Crystal	Space group	Functional	Result
Y6RhTe2	P-62m	r2SCAN+rVV10	ωp 1.89 eV; rms Fermi velocity ⟨v_F²⟩^(1/2) 2.29 ×10⁵ m/s; ρ0 × λ 34.2 ×10⁻¹⁶ Ω m²; min. plasma freq. 1.43 eV; ħω_p (max) 2.58 eV; ρλ product along the best axis 19.9 ×10⁻¹⁶ Ω m²
Au3AlSn	C2/m	r2SCAN meta-GGA	ωp 5.53 eV; rms Fermi velocity ⟨v_F²⟩^(1/2) 8.27 ×10⁵ m/s; ρ0 × λ 14.1 ×10⁻¹⁶ Ω m²; min. plasma freq. 4.79 eV; ħω_p (max) 5.99 eV; ρλ product along the best axis 12.7 ×10⁻¹⁶ Ω m²
La₂YScTe₄	P2/m, #10	r2SCAN+rVV10	ωp 4.55 eV; rms Fermi velocity ⟨v_F²⟩^(1/2) 6.04 ×10⁵ m/s; ρ0 × λ 15.2 ×10⁻¹⁶ Ω m²; min. plasma freq. 4.45 eV; ħω_p (max) 4.71 eV; ρλ product along the best axis 14.3 ×10⁻¹⁶ Ω m²
TaRhIr₂	P4/mmm, #123	r2SCAN meta-GGA	ωp 5.40 eV; rms Fermi velocity ⟨v_F²⟩^(1/2) 6.98 ×10⁵ m/s; ρ0 × λ 12.4 ×10⁻¹⁶ Ω m²; min. plasma freq. 5.19 eV; ħω_p (max) 5.50 eV; ρλ product along the best axis 12.0 ×10⁻¹⁶ Ω m²
YAuGeTe3	Cmcm	r2SCAN+rVV10	ωp 1.35 eV; rms Fermi velocity ⟨v_F²⟩^(1/2) 4.06 ×10⁵ m/s; ρ0 × λ 114 ×10⁻¹⁶ Ω m²; min. plasma freq. 1.12 eV; ħω_p (max) 1.61 eV; ρλ product along the best axis 72.7 ×10⁻¹⁶ Ω m²
LaYMg	Cmcm, #63	r2SCAN meta-GGA	ωp 2.65 eV; rms Fermi velocity ⟨v_F²⟩^(1/2) 3.10 ×10⁵ m/s; min. plasma freq. 1.88 eV; ħω_p (max) 3.18 eV
La6Ir4Pd	I-42m	r2SCAN meta-GGA	ωp 3.03 eV; rms Fermi velocity ⟨v_F²⟩^(1/2) 3.98 ×10⁵ m/s; ρ0 × λ 22.8 ×10⁻¹⁶ Ω m²; min. plasma freq. 2.71 eV; ħω_p (max) 3.18 eV; ρλ product along the best axis 21.1 ×10⁻¹⁶ Ω m²
Sc₅ZrCo₆	Cmmm, #65	r2SCAN meta-GGA	ωp 4.29 eV; rms Fermi velocity ⟨v_F²⟩^(1/2) 5.56 ×10⁵ m/s; ρ0 × λ 15.4 ×10⁻¹⁶ Ω m²; min. plasma freq. 4.07 eV; ħω_p (max) 4.50 eV; ρλ product along the best axis 14.1 ×10⁻¹⁶ Ω m²
TiPdAl₅	P4/mmm, #123	r2SCAN meta-GGA	ωp 4.32 eV; rms Fermi velocity ⟨v_F²⟩^(1/2) 5.21 ×10⁵ m/s; ρ0 × λ 15.6 ×10⁻¹⁶ Ω m²; min. plasma freq. 2.91 eV; ħω_p (max) 4.88 eV; ρλ product along the best axis 12.7 ×10⁻¹⁶ Ω m²
LaPt₂Ga	P6₃/mmc, #194	r2SCAN meta-GGA	ωp 4.92 eV; rms Fermi velocity ⟨v_F²⟩^(1/2) 6.57 ×10⁵ m/s; ρ0 × λ 14.4 ×10⁻¹⁶ Ω m²; min. plasma freq. 4.11 eV; ħω_p (max) 5.28 eV; ρλ product along the best axis 12.9 ×10⁻¹⁶ Ω m²
Sc₄MgPdCu₂	R3̄m, #166	r2SCAN meta-GGA	ωp 3.80 eV; rms Fermi velocity ⟨v_F²⟩^(1/2) 3.85 ×10⁵ m/s; ρ0 × λ 13.9 ×10⁻¹⁶ Ω m²; min. plasma freq. 3.25 eV; ħω_p (max) 4.05 eV; ρλ product along the best axis 12.4 ×10⁻¹⁶ Ω m²
Mg₅ZnGa	P4/mmm, #123	r2SCAN meta-GGA	ωp 7.08 eV; rms Fermi velocity ⟨v_F²⟩^(1/2) 10.5 ×10⁵ m/s; ρ0 × λ 10.9 ×10⁻¹⁶ Ω m²; min. plasma freq. 7.01 eV; ħω_p (max) 7.23 eV; ρλ product along the best axis 10.7 ×10⁻¹⁶ Ω m²
Sr2PdH6	I4/mmm	r2SCAN meta-GGA	ωp 4.24 eV; rms Fermi velocity ⟨v_F²⟩^(1/2) 10.9 ×10⁵ m/s; ρ0 × λ 30.0 ×10⁻¹⁶ Ω m²; min. plasma freq. 0.48 eV; ħω_p (max) 5.18 eV; ρλ product along the best axis 20.1 ×10⁻¹⁶ Ω m²
Mg5NiCu4	P4/mmm	r2SCAN meta-GGA	ωp 7.18 eV; rms Fermi velocity ⟨v_F²⟩^(1/2) 9.25 ×10⁵ m/s; ρ0 × λ 9.52 ×10⁻¹⁶ Ω m²; min. plasma freq. 7.04 eV; ħω_p (max) 7.25 eV; ρλ product along the best axis 9.23 ×10⁻¹⁶ Ω m²
K2LiNiBr6	R-3m	r2SCAN+U+rVV10	ωp 1.30 eV; rms Fermi velocity ⟨v_F²⟩^(1/2) 2.65 ×10⁵ m/s; ρ0 × λ 82.1 ×10⁻¹⁶ Ω m²; min. plasma freq. 0.20 eV; ħω_p (max) 1.59 eV; ρλ product along the best axis 55.8 ×10⁻¹⁶ Ω m²
LaYAl6	R3m	r2SCAN meta-GGA	ωp 3.28 eV; rms Fermi velocity ⟨v_F²⟩^(1/2) 4.82 ×10⁵ m/s; ρ0 × λ 24.4 ×10⁻¹⁶ Ω m²; min. plasma freq. 2.99 eV; ħω_p (max) 3.81 eV; ρλ product along the best axis 20.2 ×10⁻¹⁶ Ω m²
La₃Co₂(CN)₂N	I4/mmm, #139	r2SCAN meta-GGA	ωp 3.29 eV; rms Fermi velocity ⟨v_F²⟩^(1/2) 4.61 ×10⁵ m/s; ρ0 × λ 21.9 ×10⁻¹⁶ Ω m²; min. plasma freq. 2.10 eV; ħω_p (max) 3.75 eV; ρλ product along the best axis 16.8 ×10⁻¹⁶ Ω m²
LaMn6Al6	Imm2	r2SCAN meta-GGA	ωp 1.64 eV; rms Fermi velocity ⟨v_F²⟩^(1/2) 1.79 ×10⁵ m/s; ρ0 × λ 36.8 ×10⁻¹⁶ Ω m²; min. plasma freq. 1.59 eV; ħω_p (max) 1.70 eV; ρλ product along the best axis 33.7 ×10⁻¹⁶ Ω m²
Ti₃NbZn	C2/m, #12	r2SCAN meta-GGA	ωp 1.62 eV; rms Fermi velocity ⟨v_F²⟩^(1/2) 1.36 ×10⁵ m/s; ρ0 × λ 27.5 ×10⁻¹⁶ Ω m²; min. plasma freq. 1.55 eV; ħω_p (max) 1.67 eV; ρλ product along the best axis 26.2 ×10⁻¹⁶ Ω m²
La₃Ir₂In₃	C2/m, #12	r2SCAN meta-GGA	ωp 3.07 eV; rms Fermi velocity ⟨v_F²⟩^(1/2) 4.58 ×10⁵ m/s; ρ0 × λ 25.3 ×10⁻¹⁶ Ω m²; min. plasma freq. 2.69 eV; ħω_p (max) 3.60 eV; ρλ product along the best axis 19.2 ×10⁻¹⁶ Ω m²
Sr2AgAl4Ge3	P-4m2	r2SCAN meta-GGA	ωp 4.12 eV; rms Fermi velocity ⟨v_F²⟩^(1/2) 6.82 ×10⁵ m/s; ρ0 × λ 22.8 ×10⁻¹⁶ Ω m²; min. plasma freq. 1.36 eV; ħω_p (max) 4.95 eV; ρλ product along the best axis 16.3 ×10⁻¹⁶ Ω m²
CaZn12	I4/mmm	r2SCAN meta-GGA	ωp 6.11 eV; rms Fermi velocity ⟨v_F²⟩^(1/2) 9.60 ×10⁵ m/s; ρ0 × λ 13.4 ×10⁻¹⁶ Ω m²; min. plasma freq. 5.35 eV; ħω_p (max) 7.40 eV; ρλ product along the best axis 10.1 ×10⁻¹⁶ Ω m²
Cu₃Ag₂Al₈	Cmmm, #65	r2SCAN meta-GGA	ωp 6.45 eV; rms Fermi velocity ⟨v_F²⟩^(1/2) 10.8 ×10⁵ m/s; ρ0 × λ 13.4 ×10⁻¹⁶ Ω m²; min. plasma freq. 5.75 eV; ħω_p (max) 6.92 eV; ρλ product along the best axis 11.7 ×10⁻¹⁶ Ω m²
Cr₃IrN	Pm3̄m, #221	r2SCAN meta-GGA	ωp 4.77 eV; rms Fermi velocity ⟨v_F²⟩^(1/2) 4.22 ×10⁵ m/s; ρ0 × λ 10.0 ×10⁻¹⁶ Ω m²; charge-current spin polarization Pj 14 %
YRuPdSi₂	I4̄m2, #119	r2SCAN meta-GGA	ωp 4.21 eV; rms Fermi velocity ⟨v_F²⟩^(1/2) 4.82 ×10⁵ m/s; ρ0 × λ 15.4 ×10⁻¹⁶ Ω m²; min. plasma freq. 3.69 eV; ħω_p (max) 5.08 eV; ρλ product along the best axis 11.6 ×10⁻¹⁶ Ω m²
SrAuBi₂	Cmcm, #63	r2SCAN+rVV10	ωp 2.70 eV; rms Fermi velocity ⟨v_F²⟩^(1/2) 5.23 ×10⁵ m/s; ρ0 × λ 38.8 ×10⁻¹⁶ Ω m²; min. plasma freq. 1.68 eV; ħω_p (max) 3.16 eV; ρλ product along the best axis 30.0 ×10⁻¹⁶ Ω m²
LaMgAu₄Sn₂	R3̄m, #166	r2SCAN meta-GGA	ωp 4.27 eV; rms Fermi velocity ⟨v_F²⟩^(1/2) 6.96 ×10⁵ m/s; ρ0 × λ 20.2 ×10⁻¹⁶ Ω m²; min. plasma freq. 3.59 eV; ħω_p (max) 4.57 eV; ρλ product along the best axis 17.9 ×10⁻¹⁶ Ω m²
Ba12Rh5Ag	C2/m	r2SCAN+rVV10	ωp 2.28 eV; rms Fermi velocity ⟨v_F²⟩^(1/2) 3.41 ×10⁵ m/s; ρ0 × λ 34.1 ×10⁻¹⁶ Ω m²; min. plasma freq. 2.10 eV; ħω_p (max) 2.56 eV; ρλ product along the best axis 27.3 ×10⁻¹⁶ Ω m²
Nb6Mo5Cu	Immm	r2SCAN meta-GGA	ωp 4.57 eV; rms Fermi velocity ⟨v_F²⟩^(1/2) 4.44 ×10⁵ m/s; ρ0 × λ 11.5 ×10⁻¹⁶ Ω m²; min. plasma freq. 4.22 eV; ħω_p (max) 4.90 eV; ρλ product along the best axis 9.94 ×10⁻¹⁶ Ω m²
VNi₄Pt₃	I4/mmm, #139	r2SCAN meta-GGA	ωp 4.02 eV; rms Fermi velocity ⟨v_F²⟩^(1/2) 3.22 ×10⁵ m/s; ρ0 × λ 11.4 ×10⁻¹⁶ Ω m²; min. plasma freq. 3.43 eV; ħω_p (max) 4.29 eV; ρλ product along the best axis 10.3 ×10⁻¹⁶ Ω m²
Rb₃Na₂US₆	C2/m, #12	r2SCAN+rVV10	ωp 0.79 eV; rms Fermi velocity ⟨v_F²⟩^(1/2) 0.86 ×10⁵ m/s; ρ0 × λ 75.2 ×10⁻¹⁶ Ω m²; min. plasma freq. 0.71 eV; ħω_p (max) 0.90 eV; ρλ product along the best axis 62.2 ×10⁻¹⁶ Ω m²
V6AuAl	Pm-3	r2SCAN meta-GGA	ωp 2.10 eV; rms Fermi velocity ⟨v_F²⟩^(1/2) 1.39 ×10⁵ m/s; ρ0 × λ 17.0 ×10⁻¹⁶ Ω m²